{"formula": "orthorhombic intermetallic CaCuIn", "sg": "Pnma, #62", "xc": "r2SCAN", "formation energy relative to the convex hull [meV atom⁻¹]": 30, "atomisation energy per atom [eV/atom]": 3.16, "electronic density of states at the Fermi level N(EF) [per eV per atom]": 0.37, "unrenormalised electronic heat capacity coefficient [mJ/(mol K²)]": 2.58, "D_calc [g/cm3]": 5.48}
{"formula": "cubic intermetallic TaRuCoGa", "sg": "F-43m, #216", "xc": "PBEsol+DMFT", "γ [mJ/(mol K²)]": 17.508}
{"formula": "orthorhombic La2Pt3Sb (lanthanum platinum antimonide)", "sg": "Fmmm, #69", "xc": "r2SCAN", "formation energy relative to the convex hull [meV atom⁻¹]": 83, "atomisation energy per atom [eV/atom]": 5.74, "electronic density of states at the Fermi level N(EF) [per eV per atom]": 0.22, "unrenormalised electronic heat capacity coefficient [mJ/(mol K²)]": 3.12, "D_calc [g/cm3]": 11.2, "formation energy with SOC [eV/atom]": -1.139}
{"formula": "orthorhombic Sc3WB7 (scandium tungsten boride)", "sg": "Cmcm, #63", "xc": "r2SCAN", "formation energy relative to the convex hull [meV atom⁻¹]": 62, "atomisation energy per atom [eV/atom]": 6.54, "electronic density of states at the Fermi level N(EF) [per eV per atom]": 0.11, "unrenormalised electronic heat capacity coefficient [mJ/(mol K²)]": 3.0, "D_calc [g/cm3]": 5.72, "formation energy with SOC [eV/atom]": -0.774}
{"formula": "monoclinic intermetallic Hf2Pd4Cu3", "sg": "C2/m, #12", "xc": "r2SCAN", "formation energy relative to the convex hull [meV atom⁻¹]": 74, "atomisation energy per atom [eV/atom]": 5.06, "electronic density of states at the Fermi level N(EF) [per eV per atom]": 0.44, "unrenormalised electronic heat capacity coefficient [mJ/(mol K²)]": 9.36, "D_calc [g/cm3]": 12.05, "formation energy with SOC [eV/atom]": -0.529}
{"formula": "tetragonal LiSrN (lithium strontium nitride)", "sg": "P42/mmc, #131", "xc": "r2SCAN", "vibrational entropy S_vib at T = 50 K [J/(mol K)]": 5.4, "vibrational entropy S_vib at T = 100 K [J/(mol K)]": 18.9, "vibrational entropy S_vib at T = 200 K [J/(mol K)]": 47.1, "vibrational entropy S_vib at T = 298 K [J/(mol K)]": 69.9, "vibrational entropy S_vib at T = 600 K [J/(mol K)]": 117.0, "vibrational entropy S_vib at T = 1000 K [J/(mol K)]": 154.2}
{"formula": "monoclinic Ba2AuN2 (barium gold nitride)", "sg": "C2/c, #15", "xc": "r2SCAN", "vibrational entropy S_vib at T = 50 K [J/(mol K)]": 43.5, "vibrational entropy S_vib at T = 100 K [J/(mol K)]": 90.0, "vibrational entropy S_vib at T = 200 K [J/(mol K)]": 153.5, "vibrational entropy S_vib at T = 298 K [J/(mol K)]": 196.0, "vibrational entropy S_vib at T = 600 K [J/(mol K)]": 276.0, "vibrational entropy S_vib at T = 1000 K [J/(mol K)]": 337.5}
{"formula": "ZrW2CrMo2N6", "sg": "P312", "xc": "PBEsol+DMFT", "γ [mJ/(mol K²)]": 18.29}